Calculated properties

SCAN+rVV10 predicts that CdInLaY [F-43m] has a cell volume of 447.5 Å³, a number of formula units Z of 4 and a volume per atom of 27.97 Å³.

DFT (LDA) predicts that PbTe2 [I4/mcm] has a cell volume of 382.2 Å³, a number of atoms in the cell of 12 and a volume per atom of 31.85 Å³.

hybrid DFT (HSE06) gives SrCa(O2)2 [I41/a] a cell volume of 331.7 Å³ and a number of formula units Z of 4.

PET-MAD-S 1.6 (machine-learned potential) gives Ag2CdLi [Fm-3m] a cell volume (16 atoms) of 279.6 Å³.